Computed values

GdRhPO (space group P4/nmm) by DFT (r2SCAN) => heat of formation -2.2 eV per atom
Y8Ga3Te4Se (space group R-3m) by r²SCAN+rVV10 => heat of formation -1.3 eV per atom
orthorhombic bixbyite Mn₂O₃ by r²SCAN+D4 => heat of formation -2.1 eV per atom [expt.: formation enthalpy = -958 kJ/mol, or -1.99 eV/atom (orthorhombic)]
monoclinic Fr₅TlF₆ (space group C2/m) by DFT (r2SCAN) => heat of formation -2.6 eV per atom